Calculated properties

BaGaSnH (P3m1), Ba(i) / r2SCAN with HSE06 band edges (remark: further charges may be stable) / unpaired electrons (charge +2) 0.00 / unpaired electrons (charge +1) 1
NiNb2O6 (Pbcn), (010) surface, ending in 6 O over Ni, from the bulk band edges / r2SCAN+U / surface electron affinity 5.08 eV